Computed values

Compound  Symmetry  Theory  Result
In2CS  P-4m2  MS1  cell volume V 84.04 Å³; number of atoms in the cell 4; volume per atom 21.01 Å³
Co5Ni2Si2Ge2  P3m1  MACE-MPA-0 (machine-learned potential)  cell volume V 130.2 Å³; number of atoms in the cell 11
CeRhAs  Pnma  r2SCAN+rVV10  cell volume V 238.2 Å³; number of atoms in the cell 12; volume per atom 19.85 Å³
TiSiC2  P3m1  DFT (PBE)  cell volume V 94.69 Å³; number of atoms in the cell 8
PbGeTe2  R3m  DFT (r2SCAN)  cell volume V (hexagonal axes, Z = 3) 375.6 Å³
ordered Sn0.9Si0.1  I-4  MACE-MPA-0 (machine-learned potential)  cell volume V 673.6 Å³; number of atoms in the cell 20; volume per atom 33.68 Å³
Ba4Au2Sc2HfO8  C2/m  DFT (r2SCAN)  cell volume V (34 atoms) 596.0 Å³; volume per atom 17.53 Å³
Li2PbGeS4  I-42m  DFT (r2SCAN)  cell volume V 335.0 Å³; number of atoms in the cell 16
Dy8Fe2Rh3B12  C2/m  DFT (PBE)  cell volume V 708.5 Å³; number of formula units Z 2
TaNb3Ni12  Immm  DFT (PBEsol)  cell volume V 380.5 Å³; number of formula units Z 2
K2SCl6  C2/m  hybrid DFT (HSE06)  cell volume V 477.5 Å³; number of atoms in the cell 18
MnBi2  I4/mcm  DFT (r2SCAN)  cell volume V 302.9 Å³; number of atoms in the cell 12
molybdenite (molybdenum disulfide)  P6_3/mmc  r2SCAN+rVV10  cell volume V (Z = 2) 109.3 Å³
Ru2MnPt3Ni2  Cmmm  PET-OMat-S (machine-learned potential)  cell volume V 218.1 Å³; number of atoms in the cell 16
CuAg4Sn  C2/m  BEEF-vdW  cell volume V 223.7 Å³; number of formula units Z 2; volume per atom 18.64 Å³
Li3RhO4  I4/mmm  DFT (r2SCAN)  cell volume V (Z = 2) 163.0 Å³
ordered Mo0.5W0.5O3  Amm2  PBE+U  cell volume V 231.2 Å³; number of atoms in the cell 16; volume per atom 14.45 Å³
AuSbS2  Pnma  DFT (LDA)  cell volume V 353.1 Å³; number of formula units Z 4; volume per atom 22.07 Å³
Mg2Cu3SbO6  R-3c  MACE-MPA-0+D3(BJ) (machine-learned potential)  cell volume V (hexagonal axes, 72 atoms) 863.7 Å³
Ta2TcB2  Pnnm  DFT (r2SCAN)  cell volume V 237.2 Å³; number of atoms in the cell 20
Ga2NAs  P-4m2  DFT (PBEsol)  cell volume V 130.1 Å³; number of atoms in the cell 8
trifluorosilane  Cmc2_1  HSE06+D3  cell volume V (Z = 4) 313.5 Å³; volume per atom 15.67 Å³
ordered Ga0.2Al0.8As  R3m  DFT (LDA)  cell volume V (hexagonal axes) 669.1 Å³; number of atoms in the cell 30
TiPt2  Immm  HSEsol  cell volume V (6 atoms) 88.69 Å³